Ti₀.₈Zr₀.₂O₂/GaAs by dielectric-dependent PBE0 (remark: a learned potential made the glass; this method failed its lab check) -> calculated insulator bandgap E_g 4.780 eV
amorphous Hf2Y2O7 on 4H-SiC by dielectric-dependent PBE0 (remark: a learned potential made the glass) -> calculated insulator bandgap E_g 6.185 eV
Ta₀.₈Mg₀.₂O₁.₃₄N₀.₅₇/GaN by dielectric-dependent PBE0 (remark: a learned potential made the glass) -> calculated insulator bandgap E_g 3.915 eV
Ta₀.₆Si₀.₄O₂.₃/4H-SiC by dielectric-dependent PBE0 (remark: a learned potential made the glass) -> calculated insulator bandgap E_g 6.38 eV
Nd₀.₆Si₀.₄O₁.₇/4H-SiC by dielectric-dependent PBE0 (remark: a learned potential made the glass; 4f levels left out) -> calculated insulator bandgap E_g 6.52 eV
Si₀.₇Al₀.₃O₁.₈₅/GaAs by dielectric-dependent PBE0 (remark: a learned potential made the glass; this method failed its lab check) -> calculated insulator bandgap E_g 8.938 eV
SiO₀.₄₄N₁.₀₄/Si by dielectric-dependent PBE0 (remark: a learned potential made the glass; this method failed its lab check) -> calculated insulator bandgap E_g 5.788 eV
B₀.₆Al₀.₄O₁.₅/SiGe by dielectric-dependent PBE0 (remark: a learned potential made the glass; this method failed its lab check) -> calculated insulator bandgap E_g 8.820 eV
BeO₀.₆₁N₀.₂₆/4H-SiC by dielectric-dependent PBE0 (remark: a learned potential made the glass) -> calculated insulator bandgap E_g 6.585 eV
amorphous BNbO4 on Si by dielectric-dependent PBE0 (remark: a learned potential made the glass; this method failed its lab check) -> calculated insulator bandgap E_g 6.016 eV
amorphous Al0.9Mg0.1O1.24N0.14 on GaN by dielectric-dependent PBE0 (remark: a learned potential made the glass) -> calculated insulator bandgap E_g 6.461 eV
Ho₂Ti₂O₇/4H-SiC by dielectric-dependent PBE0 (remark: a learned potential made the glass; 4f levels left out) -> calculated insulator bandgap E_g 5.207 eV